Simulation summary

With r²SCAN+U+rVV10, we obtain for Cs6V3Br14 (P3) a formation energy of -1.55 eV per atom.
With r²SCAN, we obtain for Hf2ZrB4N (R-3m) a formation energy of -1.26 eV per atom.
With r²SCAN+rVV10, we obtain for Ag1 K1 Pu1 S2 Se1 (#11) a formation energy of -1.35 eV per atom.
Calculations on Cu1 Dy2 O5 Sr1 (#62) with r²SCAN yield a formation energy of -3.01 eV per atom.